Calculated properties

compound, space group, theory, unit-cell volume [Å³], number of atoms in the cell
TlSeO2F, P2_1/m, SevenNet-0 (machine-learned potential), 223.7, 10